Compound; Symmetry; Theory; μ_p at 900 K from AMSET [cm2/V·s]; AMSET power factor S²σ at optimal hole doping at 900 K [μW/(cm K²)]; S (AMSET, p = 10¹⁹ cm⁻³, T = 900 K) [μV K⁻¹]; Peak p-type ZT at 900 K with an assumed lattice thermal conductivity; AMSET hole mobility along the second-best axis at 900 K [cm2/V·s]; Hole POP scattering rate at 900 K (undoped crystal) [per ps]
cubic GaAl3As4 (gallium aluminum arsenide); P-43m; AMSET without the carriers' screening of phonons (r2SCAN's bands fitted to HSE06's, with spin-orbit coupling); 34; 49.7; 475; 1.57; 34; 74.1